compound & space group & method & result \\
\hline
full-Heusler Co$_2$CrGe & - & DFT (r2SCAN) & partial DOS of Co 3d states at E$_F$ per eV and Co atom 0.28; partial DOS of Cr 3d states at E$_F$ per eV and Cr atom 1.15; partial DOS of Ge 4s states at E$_F$ per eV and Ge atom 0.025; partial DOS of Ge 4p states at E$_F$ per eV and Ge atom 0.14 \\
BaCa$_2$Pt & #63 & DFT (r2SCAN) & ε′(633 nm) -6.0; imaginary part of the dielectric function at 633 nm 9.6 \\